Simulation summary

crystal & symmetry & method & wavelength of the dip in reflectivity [nm] & reflectivity at the bottom of the spectral dip [%] \\
\hline
Y$_2$ScPd$_5$Al$_2$ & P4/mbm & r2SCAN meta-GGA & 430 & 30 \\
Ca$_3$Ga$_3$Si & C2/m & r2SCAN meta-GGA & 540 & 47 \\
LaMg$_{11}$Rh & C2/m & r2SCAN meta-GGA & 460 & 62 \\
Sc$_2$PdPt$_9$ & P4/mmm & r2SCAN meta-GGA & 630 & 57 \\